First-principles data

Q: What does r2SCAN give for rhombohedral Li4Sn3O8 [R-3m]?
A: The magnetization M is 0.00 μB/atom.

Q: What does r2SCAN give for NbFeIrZn [F-43m]?
A: The cell volume per atom is 14.4 Å³ per atom.

Task: estimate the PBEsol result for Au substituting for Pd (next to 2 Mg and 10 Pd) in MgPd5 [R32] (1 in 20).
Answer: mean density of states in a window of roughly ±0.4 eV centred on EF 1.203 states/eV per atom

Task: estimate the r2SCAN+rVV10 result for the (100) face of monoclinic AgVP2S6 [P2/c] (S-terminated, with 2 S beneath).
Answer: surface relaxation Δz of the outer S atoms (relative to the slab center, outward positive) 0.04 Å

Q: What does r2SCAN give for Ba2Pd6GaB [R-3m]?
A: The density of states at the Fermi energy is 0.42 per eV per atom.

Task: estimate the r2SCAN result for trigonal CsNaSeF6 [P312].
Answer: effective mass of holes in the a–b plane 14 m0 and mh* (∥ c) 10 m0

Task: estimate the r2SCAN result for monoclinic Sc3Zr2Fe2 [C2/m].
Answer: Sc 3d electron count per atom (filled states) 1.9, occupied Sc 3d band centre relative to EF -1.28 eV, Zr 4d electron count per atom (filled states) 3.2, occupied Zr 4d band centre relative to EF -1.52 eV, Fe 3d electron count per atom (filled states) 6.9 and occupied Fe 3d band centre relative to EF -2.00 eV

Task: estimate the HSE06 with spin-orbit coupling result for Ba2Ta4Se3S5 [Pmc21].
Answer: difference between the direct and fundamental band gaps (HSE06+SOC) 0.04 eV and HSE06 band gap reduction due to spin-orbit coupling 0.02 eV

Task: estimate the r2SCAN+rVV10 result for monoclinic C16H14MnN8 [P2_1/c].
Answer: elastic constant C46 0.9 GPa

Task: estimate the r2SCAN result for hexagonal Nb2VFe3 [P6_3/mmc].
Answer: plasma frequency 2.12 eV, rms Fermi velocity ⟨v_F²⟩^(1/2) 2.10 ×10⁵ m/s, resistivity–mean free path product (ρλ) 25.8 ×10⁻¹⁶ Ω m², minimum plasma energy ħω_p 1.66 eV, largest principal plasma frequency 2.31 eV and ρλ product along the best axis 22.8 ×10⁻¹⁶ Ω m²

Q: What does r2SCAN with HSE06 band edges give for O vacancy in Sr2ZnPdO5 [Cmc21] (site 4a at 0 0.36 0.68)?
A: The (0/+1) defect level above the top of the valence band is 1.11 eV and the (0/+1) defect level below the bottom of the conduction band is 0.81 eV.

Task: estimate the r2SCAN + SOC result for electrons in the conduction band of tetragonal Cd4OF6 [P4_2/nmc].
Answer: absolute Seebeck coefficient S(T = 900 K) at doping level N = 1e+18 cm⁻³ -510 μV K⁻¹, absolute Seebeck coefficient S(T = 900 K) at doping level N = 1e+19 cm⁻³ -314 μV K⁻¹ and absolute Seebeck coefficient S(T = 900 K) at doping level N = 1e+20 cm⁻³ -137 μV K⁻¹

Task: estimate the r2SCAN result for Lu2Cu2O5 [Pna21].
Answer: dE_g/dP 4.3 meV/GPa, calculated change in band gap per unit volumetric strain -0.60 eV, calculated change in the smallest direct energy gap per unit volumetric strain -0.42 eV, volume scaling exponent of the magnetic moment 0.08 and K 138 GPa

Q: What does PBEsol give for hexagonal ordered Sn0.25Si0.75 [P-6m2] (+1% uniaxial strain along [0001])?
A: The cell volume per atom is 23.4 Å³ per atom.

Q: What does r2SCAN give for YSc2Mg2 [Cmcm]?
A: The ⟨V_Bader⟩(Y) is 23.9 Å3, the ⟨V_Bader⟩(Sc) is 21.5 Å3 and the ⟨V_Bader⟩(Mg) is 29.0 Å3.

Q: What does r2SCAN+rVV10 give for monoclinic YBrCl2 [C2/m]?
A: The E_exf per unit area is 9.8 meV Å⁻², the exfoliation energy E_exf is 51 meV per atom, the monolayer ionization energy is 8.24 eV and the 1L electron affinity is 3.28 eV.